Computed values

| Compound | Symmetry | Theory | dNN(Sn–Cl) [Å] | dNN(Sn–I) [Å] | dNN(Cs–I) [Å] |
|---|---|---|---|---|---|
| SnCs2I3Cl | Immm, #71 | r2SCAN+rVV10 | 2.76 | 3.05 | 3.79 |